DFT results

Task: estimate the GGA-PBE result for CdKSb in Pnma, #62.
Answer: magnetic moment per atom 0.00 μ_B/atom

Task: estimate the r2SCAN+rVV10 result for ordered Ta0.5Nb0.5OCl2 in C2, #5.
Answer: magnetic moment per atom 0.00 μ_B/atom